{"formula": "CuPt2Mo", "sg": "P4/mmm", "xc": "r2SCAN", "field gradient Vzz (Cu) [×10²¹ V/m²]": 1.71, "field gradient's asymmetry (Cu)": 0.00}
{"formula": "ZrHf2Sc3N6", "sg": "C2/m", "xc": "r2SCAN", "field gradient Vzz (Hf) [×10²¹ V/m²]": -0.54, "field gradient's asymmetry (Hf)": 0.64, "quadrupole coupling size (Hf) [MHz]": 44.2, "highest NQR line (Hf) [MHz]": 9.06, "field gradient Vzz (Zr) [×10²¹ V/m²]": 0.37, "field gradient's asymmetry (Zr)": 0.13}
{"formula": "PuAgBaO5", "sg": "C2/c", "xc": "r2SCAN+U", "field gradient Vzz (Ag) [×10²¹ V/m²]": -11.5, "field gradient's asymmetry (Ag)": 0.57, "field gradient Vzz (Ba) [×10²¹ V/m²]": 13.5, "field gradient's asymmetry (Ba)": 0.15, "quadrupole coupling size (Ba) [MHz]": 77.2, "highest NQR line (Ba) [MHz]": 38.8}
{"formula": "VSbO2F6", "sg": "P-1", "xc": "r2SCAN+rVV10", "field gradient Vzz (V) [×10²¹ V/m²]": -7.06, "field gradient's asymmetry (V)": 0.40, "quadrupole coupling size (V) [MHz]": 8.88, "highest NQR line (V) [MHz]": 1.87, "field gradient Vzz (Sb) [×10²¹ V/m²]": 8.16, "field gradient's asymmetry (Sb)": 0.41}
{"formula": "Ce4CO3", "sg": "R-3m", "xc": "r2SCAN", "field gradient Vzz (C) [×10²¹ V/m²]": 0.08, "field gradient's asymmetry (C)": 0.39}
{"formula": "Cr2SmSi2", "sg": "I4/mmm", "xc": "r2SCAN", "field gradient Vzz (Cr) [×10²¹ V/m²]": 1.57, "field gradient's asymmetry (Cr)": 0.00, "quadrupole coupling size (Cr) [MHz]": 5.68, "highest NQR line (Cr) [MHz]": 2.84, "field gradient Vzz (Si) [×10²¹ V/m²]": 2.22, "field gradient's asymmetry (Si)": 0.00}
{"formula": "Ag5SbS4", "sg": "Immm", "xc": "r2SCAN", "field gradient Vzz (Sb) [×10²¹ V/m²]": -1.21, "field gradient's asymmetry (Sb)": 0.12, "quadrupole coupling size (Sb) [MHz]": 15.9, "highest NQR line (Sb) [MHz]": 4.75}
{"formula": "Zn2PtNiZr2Mg2", "sg": "P-4m2", "xc": "r2SCAN", "field gradient Vzz (Mg) [×10²¹ V/m²]": -0.09, "field gradient's asymmetry (Mg)": 0.37, "quadrupole coupling size (Mg) [MHz]": 0.415, "highest NQR line (Mg) [MHz]": 0.121, "field gradient Vzz (Zr) [×10²¹ V/m²]": 1.60, "field gradient's asymmetry (Zr)": 0.98}